compound; symmetry; functional; ħω_p (DMFT, σ(ω) integrated from 0 to 0.5 eV) [eV]
Co₄Mn₃Ge; #139; r2SCAN+DMFT at 600 K with a fixed double counting, paramagnetic, from the conductivity under 0.5 eV; 3.61